Computed values

Crystal & Space group & Case & Theory & Result \\
\hline
ScPd$_2$Sn$_{0.5}$Al$_{0.5}$ & Fm$\bar{3}$m, #225 & configurationally random alloy & r2SCAN meta-GGA & mixing energy -2.5 meV/atom; interaction parameter -0.041 eV per shared site; density 8.20 g/cm³; volume above Vegard's law 0.2 % \\
Mg1 Sb1 & Pnma, #62 & - & r2SCAN+rVV10 & states at Fermi level with spin-orbit coupling 0.20 per eV per atom \\